Calculated properties

Ti₃TaC₃ [No. 63] / DFT (PBEsol) / formation energy: -0.82 eV/atom
P42/mnm GeO2(110) on P-4m2 CdZnTe2(100) [zincblende (110)] / r2SCAN+rVV10 / work of separation: 0.853 J/m² / shortest distance across: 2.24 Å / interface dipole: 1.12 eV
bilayer with MoTeS on top of WSe₂ / r2SCAN+rVV10 with HSE06 band edges (remark: this method failed a lab check: barrier for holes) / hole barrier from the lower sheet into the upper: 0.946 eV
BaPt₃ [No. 166] / DFT (PBEsol) / lowest optical phonon at the zone centre (negative if imaginary): 25.68 cm⁻¹ / resistivity from phonons at 300 K (in the basal plane): 10.00 μΩ cm / resistivity from phonons at 300 K (along c): 155.5 μΩ cm / electron-phonon coupling constant λ: 0.347 / electrons' mean free path at 300 K: 10.09 nm